## CaAl2Si2 (P-3m1, No. 164)
PBE results
cell volume V: 106.1 Å³
number of atoms in the cell: 5